First-principles data

compound & space group & theory & result \\
\hline
In$_2$ScLuN$_4$ & Cmmm & r2SCAN & volume of the conventional unit cell 200.6 Å³; number of formula units Z 2 \\
Cu$_5$O$_{10}$As$_2$ & P-1 & r2SCAN+U & volume of the conventional unit cell 203.1 Å³; number of atoms in the cell 17 \\
LiNbO3-type ZnGeO$_3$ & R3c & HSE06 & volume of the conventional unit cell (hexagonal axes) 284.8 Å³; number of formula units Z 6; volume per atom 9.492 Å³ \\
GaHf$_4$PC$_2$ & P-6m2 & PBEsol & volume of the conventional unit cell (Z = 1) 122.9 Å³ \\